crystal & symmetry & functional & unit cell volume [Å³] & number of formula units Z \\
\hline
Hf$_{2}$TiSi$_{3}$ & P$\bar{3}$m1 & PBEsol & 105.8 & 1 \\
Sb$_{2}$GaP$_{2}$As & Cm & PBE & 702.4 & 4 \\